Calculated properties

r2SCAN meta-GGA gives ScInGa₂O₆ (R3) a conventional cell volume (hexagonal axes) of 326.4 Å³ and a number of formula units Z of 3.
r²SCAN+rVV10 predicts that HfWS₂Te₂ (P-6m2) has a conventional cell volume (Z = 1) of 142.8 Å³ and a volume per atom of 23.79 Å³.
GFN1-xTB (tight binding) gives ST12 carbon a conventional cell volume (12 atoms) of 65.10 Å³.
r²SCAN+SOC predicts that Cu₂HgGeSSe₃ (Cm) has a conventional cell volume of 356.5 Å³ and a number of atoms in the cell of 16.
r2SCAN meta-GGA gives NbNiRhIr (Pmmm) a conventional cell volume of 55.64 Å³ and a number of formula units Z of 1.
PBE+D3(BJ) predicts that AlSb (F-43m) has a conventional cell volume of 235.8 Å³ and a number of atoms in the cell of 8.
r2SCAN meta-GGA gives LaPt₄B (P6/mmm) a conventional cell volume of 200.8 Å³, a number of atoms in the cell of 12 and a volume per atom of 16.73 Å³.
r²SCAN+rVV10 gives Ni₂HfZrS₆ (P-3m1) a conventional cell volume of 371.6 Å³ and a number of formula units Z of 2.
optB88-vdW predicts that RbAuI₃ (C2/m) has a conventional cell volume of 826.8 Å³ and a number of atoms in the cell of 20.
SCAN+rVV10 gives Br3F (Cmc21) a conventional cell volume (16 atoms) of 426.0 Å³.
r²SCAN+D3(BJ)-ATM predicts that RbSnCl2I (P21/m) has a conventional cell volume (Z = 2) of 356.5 Å³.
r²SCAN+rVV10 gives C3H3IO2 (Cmce) a conventional cell volume (72 atoms) of 939.5 Å³.
DFT (PBE) predicts that AlBiO4 (P3121) has a conventional cell volume (Z = 3) of 300.0 Å³.
r2SCAN meta-GGA predicts that SrAg2BS4 (I-42m) has a conventional cell volume (16 atoms) of 312.3 Å³.
r2SCAN meta-GGA gives Ca₇SCl₁₂ (R-3) a conventional cell volume (hexagonal axes) of 1750 Å³ and a number of formula units Z of 3.
r²SCAN+D3(BJ) predicts that NbMoS₃Se (P3m1) has a conventional cell volume of 230.7 Å³ and a number of formula units Z of 2.
r2SCAN meta-GGA predicts that Ga4Sb3N (P-43m) has a conventional cell volume (Z = 1) of 188.5 Å³ and a volume per atom of 23.56 Å³.
r2SCAN meta-GGA gives CdZnSn2As4 (I-4) a conventional cell volume (16 atoms) of 428.6 Å³ and a volume per atom of 26.79 Å³.
SevenNet-l3i5 (machine-learned potential) gives Al₂YLuO₆ (P3m1) a conventional cell volume (Z = 1) of 123.6 Å³.
SevenNet-l3i5 (machine-learned potential) gives ordered Hf₀.₅Ti₀.₅O₂ (Pc) a conventional cell volume (12 atoms) of 141.4 Å³.
AM05 predicts that BaSrPt₂Ga₂Sn₄ (Amm2) has a conventional cell volume of 482.4 Å³ and a number of formula units Z of 2.
r2SCAN meta-GGA gives Ba₄CrGeS₈ (Pmc2₁) a conventional cell volume (28 atoms) of 759.4 Å³.
r2SCAN meta-GGA gives Ba₂VO₃H (Immm) a conventional cell volume (Z = 2) of 208.9 Å³.
r2SCAN meta-GGA predicts that beta-Mn-type Mo₃Al₂C has a conventional cell volume (24 atoms) of 321.8 Å³ and a volume per atom of 13.41 Å³.
optB88-vdW gives Ba₄N₂HI (R-3m) a conventional cell volume (hexagonal axes) of 685.1 Å³ and a number of atoms in the cell of 24.
r2SCAN meta-GGA predicts that Mg₄Pd₂GaAl (P-6m2) has a conventional cell volume of 143.4 Å³ and a number of atoms in the cell of 8.
r2SCAN meta-GGA predicts that Mo₃Al₄B₂ (P2₁/m) has a conventional cell volume (18 atoms) of 235.1 Å³.
PET-MAD-S 1.6 (machine-learned potential) gives Ag₂GaAl₆ (C2/m) (remark: doubtful) a conventional cell volume of 291.9 Å³ and a number of atoms in the cell of 18.
GFN1-xTB (tight binding) predicts that SnSi₇ (P-4m2) has a conventional cell volume of 184.3 Å³ and a number of formula units Z of 1.
PET-OMat-S (machine-learned potential) predicts that BaPdInSn (R3m) has a conventional cell volume (hexagonal axes) of 361.5 Å³ and a number of atoms in the cell of 12.
r2SCAN meta-GGA gives WC-type tungsten mononitride a conventional cell volume (Z = 1) of 20.50 Å³.
DFT (PBE) predicts that Ti₃V₂B₄C₃ (P-3m1) has a conventional cell volume of 107.5 Å³ and a number of formula units Z of 1.